Calculated properties

When orthorhombic CsCeMnO3 [Cmcm] is calculated with r²SCAN+U, the total spin moment is 0.00 μB/formula unit.